formula  space group  method  mean interlayer d-spacing [Å]
CrTa$_{2}$S$_{5}$Se  Cm, no. 8  r²SCAN+D3(BJ)  6.172
ordered PtS$_{1.5}$Se$_{0.5}$  Cm, no. 8  HSE06+D3  5.181